Task: estimate the DFT (r2SCAN) result for CaAu₂Zn₂Ga₂ (space group #166).
Answer: N(EF) with SOC 0.31 per eV per atom

Q: What does r2SCAN+U give for CaNiP₂O₇ (space group #2) (at a temperature of 600 K)?
A: The heat-carrier mean free path (median) is 1.8 nm, the median vg (heat carriers) is 2.9 km/s and the median phonon lifetime (heat-carrying modes) is 0.65 ps.

Task: estimate the r2SCAN+rVV10 result for RbHg2I (space group Cmcm).
Answer: hole effective mass along the a axis 0.26 m_e, m*h,∥c 0.27 m_e and hole mass along the b-axis 25 m_e

Task: estimate the DFT (r2SCAN) result for LaAu₃Si(001) (space group #107) (outermost layer 2 Au, subsurface Si).
Answer: work function Φ 4.37 eV